First-principles data

formula & symmetry & theory & result \\
\hline
Co4Ru2OsGa5 & P4/mmm & r2SCAN & unit-cell volume 147.7 Å³; number of formula units Z 1 \\
PtTiSi & F-43m & r2SCAN & unit-cell volume (12 atoms) 202.0 Å³ \\
Li4CoY5 & P4/mmm & r2SCAN & unit-cell volume 246.2 Å³; number of atoms in the cell 10 \\
Ti2ZrHfBa4O12 & Amm2 & PET-OMat-S (machine-learned potential) & unit-cell volume (40 atoms) 570.8 Å³ \\
Si2O3I2 & P321 & r2SCAN+rVV10 & unit-cell volume (7 atoms) 189.4 Å³ \\
Pb4Sr6Ba6SO3 & Fmm2 & PBE & unit-cell volume (Z = 4) 2689 Å³ \\
rutile zinc fluoride & - & AM05 & unit-cell volume 70.50 Å³; number of atoms in the cell 6; volume per atom 11.75 Å³ \\
Ta3Mo & Cmmm & r2SCAN & unit-cell volume (Z = 4) 277.5 Å³; volume per atom 17.34 Å³ \\
A15 IrTi3 & - & LDA & unit-cell volume 118.7 Å³; number of formula units Z 2 \\
LaSr2Te3 & P-3m1 & r2SCAN & unit-cell volume 217.4 Å³; number of formula units Z 1; volume per atom 36.23 Å³ \\
HgPb3STe3 & R3m & r2SCAN & unit-cell volume (hexagonal axes) 744.0 Å³; number of formula units Z 3 \\
Pd2PtIrCo4Si4 & I-42m & PBEsol & unit-cell volume 322.1 Å³; number of atoms in the cell 24 \\